| compound | symmetry | system | theory | result |
|---|---|---|---|---|
| Ru1 Ta1 V1 W1 | F-43m | - | r2SCAN meta-GGA | wavenumber of the lowest-lying optical phonon at the Brillouin zone centre (negative if imaginary) 165.5 cm-1; electron-phonon coupling strength λ 0.146; electron mean free path (EMFP) at 300 K 19.37 nm |
| hexagonal MoP | - | under uniaxial strain of -0.5% in the [11-20] direction | PET-OMAD-S (machine-learned potential) | wavenumber of the lowest-lying optical phonon at the Brillouin zone centre (negative if imaginary) 398.7 cm-1 |